Compound, Space group, Case, Method, Remark, Result, experiment
SiOF2, "Pbcm, #57", -, r²SCAN+rVV10, elastically unstable, elastic constant (C44) 22.9 GPa; elastic constant (C55) 11.4 GPa; elastic constant (C66) -14.0 GPa, -
ZnSeO4, "I41/a, #88", -, DFT-LDA, -, shear modulus (Hill average) 23.44 GPa; Young's modulus (Hill average) 61.95 GPa; elastic constant C11 170.4 GPa; elastic constant C12 117.8 GPa; elastic constant C13 58.63 GPa, -
monoclinic SrBiO3, -, -, r²SCAN, -, gap slope with pressure 4.0 meV/GPa; calculated gap slope with log volume -0.49 eV; calculated least direct gap slope with log volume -0.91 eV; hydrostatic bulk modulus 122 GPa, -
KNa2PO3S, "Cm, #8", -1.5% biaxial strain in the (001) plane, MACE-MPA-0 (machine-learned potential), -, volume 16.9 Å³ per atom, -
B2 YbCd, -, -, r²SCAN, -, volume 26.2 Å³ per atom, -
Co2MnV3(PO4)6, "P1, #1", -, r²SCAN+U, -, "electrons per atom (filled shells, Co 3d) 7.1; band centre from the valence band top (filled shells, Co 3d) -4.08 eV; electrons per atom (filled shells, Mn 3d) 4.8; band centre from the valence band top (filled shells, Mn 3d) -4.55 eV; electrons per atom (filled shells, V 3d) 3.0; band centre from the valence band top (filled shells, V 3d) -3.83 eV", -
LiTlAgBr3, "P21/m, #11", -, r²SCAN+rVV10, -, "electrons per atom (filled shells, Tl 6s) 1.9; band centre from the valence band top (filled shells, Tl 6s) -3.56 eV; electrons per atom (filled shells, Tl 6p) 0.9; electrons per atom (filled shells, Ag 4d) 9.9; band centre from the valence band top (filled shells, Ag 4d) -2.58 eV; electrons per atom (filled shells, Br 4p) 5.5", -
monoclinic FePO4, P21/c, -, r²SCAN+U, -, Neel temperature 52 K; mean field temperature 97 K; Curie Weiss temperature -133 K, "FePO4 (trigonal, P3121): Curie-Weiss temperature = -60 K; FePO4 (α, trigonal, P3121): Néel temperature = 24.2 K"
(11-20)-oriented Y3Zr3CuTe2 surface, "P-62m, #189", "outermost layer Zr, subsurface 2 Y", r²SCAN, -, work function 3.25 eV, -
gamma-Ge3N4, -, -, HSE06 with spin-orbit coupling, -, excess of the least direct gap over the band gap by HSE06 with spin-orbit coupling 0.05 eV; narrowing of HSE06's band gap by spin-orbit coupling 0.02 eV, -
M-type LuTaO4, "C2/c, #15", interstitial lutetium (Lu_i), HSE, -, transition level above valence band (+3/+2) 3.91 eV; transition level below conduction band (+3/+2) 1.81 eV; transition level above valence band (+2/+1) 4.23 eV; transition level below conduction band (+2/+1) 1.49 eV; transition level above valence band (+1/0) 4.66 eV; transition level below conduction band (+1/0) 1.06 eV, -
Ba2AlO3F, P4/nmm, -, r²SCAN, -, shear modulus 46.7 GPa; Young's modulus 121 GPa; Poisson ratio 0.29; density 5.79 g/cm³; hydrostatic bulk modulus 94.6 GPa; universal anisotropy index 1.4, -
BiIn2SbO8, "Cmmm, #65", -, r²SCAN, -, vibrational free energy (50 K) 65 meV/atom; vibrational free energy (100 K) 64 meV/atom; vibrational free energy (200 K) 54 meV/atom; vibrational free energy (298 K) 37 meV/atom; vibrational free energy (600 K) -51 meV/atom; vibrational free energy (1000 K) -224 meV/atom, -
Nb4GaSi, P4/mcc, -, r²SCAN, -, plasma frequency 3.46 eV; rms Fermi velocity 3.42 ×10⁵ m/s; resistivity times mean free path 15.0 ×10⁻¹⁶ Ω m²; lowest plasma frequency 2.95 eV; highest plasma frequency 4.29 eV; resistivity times mean free path along best axis 9.84 ×10⁻¹⁶ Ω m², -
amorphous Zr45Hf36Mg19 oxide, -, -, r²SCAN+rVV10, a learned potential made the glass, harmonic heat capacity (100 K) 0.149 J/(g K); harmonic heat capacity (150 K) 0.232 J/(g K); harmonic heat capacity (200 K) 0.298 J/(g K); harmonic heat capacity (250 K) 0.347 J/(g K); harmonic heat capacity (300 K) 0.382 J/(g K); harmonic heat capacity (400 K) 0.427 J/(g K), -
MnSc2Se2S2, "Cm, #8", -, r²SCAN shifted to the HSE06 gap, -, calculated onset above band gap 0.33 eV; onset of direct absorption at 10 per μm 2.69 eV; direct absorption at 589 nm 1.0 per μm; efficiency of an ideal solar cell 0.5 μm thick by direct absorption 17.9 %, -